Simulation summary

Crystal  Space group  Case  Method  Result
TiFeIrGa  F-43m  at 600 K  DFT-r2SCAN  50% quantile of the κL-weighted phonon frequency distribution 87 cm-1; 90% quantile of the κL-weighted phonon frequency distribution 196 cm-1
MnFeN2  I-42d  -  DFT-PBEsol  net spin moment 0.00 μB per atom
La5Co2Ag  I4/mcm  -  DFT-r2SCAN  d ln μ/d ln V of the magnetic moment μ 2.23; B 37.2 GPa
Sr3LaFe4O12  Im-3m  -  r2SCAN+U  E_form -2.40 eV atom⁻¹